Computed values

According to r2SCAN with the gap of HSE06, with independent particles, ordered Sn0.5Ge0.5O (P4mm, No. 99) has a film's extinction coefficient k at 248 nm of 1.60 and a film's refractive index n at 248 nm of 2.64.